Computed values

r2SCAN meta-GGA run on Ni2Pd3Co4 (C2/m, No. 12) finished: total spin moment = 10.02 μB/formula unit
SCAN run on Pt3TiSiGe (P-6m2, No. 187) (remark: another spin order may be lower) finished: total spin moment = 0.64 μB/formula unit
HSE06 hybrid DFT run on NiPtIr4 (Pm, No. 6) (remark: another spin order may be lower) finished: total spin moment = 2.63 μB/formula unit
DFT (PBEsol) run on Al5CuMn4 (P4/mmm, No. 123) (remark: other calculations of this phase find no net moment) finished: total spin moment = 8.75 μB/formula unit